1. SnBaCl₆ [Cc, monoclinic]: r2SCAN+rVV10 computed lowest direct bandgap 3.18 eV, computed band gap in the presence of spin-orbit coupling 3.19 eV
2. In₂Au₅Ge [P1, triclinic]: DFT-r2SCAN V/N 20 Å3/atom
3. N-Nb₂O₅, (100) plane strained biaxially by +1.5%: HISS me* 0.67 mₑ; vs observed: unstrained Nb2O5 (phase not stated): electron mass = 3 m_e (density-of-states)
4. InTm₂ [P6₃/mmc, hexagonal]: DFT-r2SCAN absorptive part of the interband relative permittivity at 3 eV 10, absorptive part of the interband relative permittivity at 5 eV 7.9
5. Cu₃Pt₂Y [P6/mmm, hexagonal]: DFT-r2SCAN absorptive part of the interband relative permittivity at 0.5 eV 165, absorptive part of the interband relative permittivity at 0.75 eV 61, absorptive part of the interband relative permittivity at 1 eV 26, absorptive part of the interband relative permittivity at 1.25 eV 19, absorptive part of the interband relative permittivity at 1.5 eV 17, absorptive part of the interband relative permittivity at 2 eV 15
6. HfLa₂Se₅ [Pnma, orthorhombic], evaluated at temperature T = 300 K: DFT-r2SCAN κ_lat 1.3 W/mK, lattice thermal conductivity κ_pure of isotopically pure material 1.4 W/mK, lattice thermal conductivity of a polycrystal with 100 nm grains 1.1 W/mK, phonon thermal diffusivity 0.84 mm²/s, CV/V 1.60 MJ/(m³ K), heat-capacity-weighted anharmonic linewidth-to-frequency ratio in percent 1.8
7. SnMgSr₂O₅ [Cmc2₁, orthorhombic]: DFT-r2SCAN (remark: signs depend on the cell's orientation) lattice-mediated part of the Pockels coefficient r33 2.34 pm/V, lattice-mediated part of the Pockels coefficient r13 1.03 pm/V, lattice-mediated part of the Pockels coefficient r42 -0.16 pm/V, lattice-mediated part of the Pockels coefficient r51 0.00 pm/V, lattice-mediated part of the Pockels coefficient r23 0.72 pm/V
8. CuYS₂ [P2₁2₁2₁, orthorhombic]: DFT-r2SCAN (remark: signs depend on the cell's orientation) second harmonic generation (SHG) coefficient d14 2.86 pm/V
9. ordered ZnTe₀.₁₂₅Se₀.₈₇₅ [F4̄3m, cubic], Se_{Te}, growth conditions giving the lowest defect formation energy: r2SCAN with HSE06 band edges (remark: Its formation energy is below zero at every Fermi level, so either the crystal takes up this defect in bulk, or a competing phase that would limit it isn't listed) formation energy at the VBM for charge state 0 -0.25 eV
10. Sr₂Ba [I4/mmm, tetragonal]: DFT-r2SCAN mean Bader effective charge QB of Ba 0.42 e, mean Bader effective charge QB of Sr -0.21 e
11. Ni₃FeZr₂ [R3̄m, rhombohedral]: DFT-r2SCAN D(EF) 0.94 per eV per atom
12. Sn₃N₄ [Pnma, orthorhombic]: MACE-MPA-0 (machine-learned potential) formation energy 0.3 eV atom⁻¹
13. Pd₂Ca₂Ge [Fdd2, orthorhombic]: r2SCAN+SOC (remark: The undoped crystal's own electrons and holes change the coefficient by 10 μV/K or more up to 10²⁰ per cm³ at 300 K, up to 10²¹ at 600 K and up to 10²¹ at 900 K, and the second set's often at heavier doping and lower temperature too. Those values, of which some even have their sign reversed, hang on the overlap, and on giving electrons and holes the same relaxation time. HSE06 gives these bands no gap) Seebeck coefficient along a at zero doping and T = 300 K 10 μV/K, Seebeck coefficient along a at zero doping and T = 600 K 15 μV/K, Seebeck coefficient along a at zero doping and T = 900 K 19 μV/K, Seebeck coefficient along b at zero doping and T = 300 K -14 μV/K, Seebeck coefficient along b at zero doping and T = 600 K -10 μV/K, Seebeck coefficient along b at zero doping and T = 900 K -2 μV/K
14. Nb₈In₇CuF₄₈ [R3̄, rhombohedral]: DFT-r2SCAN magnetization M 0.0 μ_B/atom
15. LuNaS₂ [R3̄m, rhombohedral], evaluated at temperature T = 600 K: DFT-r2SCAN phonon frequency below which 50% of the heat is carried 66 cm-1, phonon frequency below which 90% of the heat is carried 134 cm-1
16. AuRh₂Ge₄ [R3̄m, rhombohedral]: DFT-r2SCAN hyperbolic bandwidth 0.00 eV, average interband contribution to Im(ε) in the 800–2500 nm range 35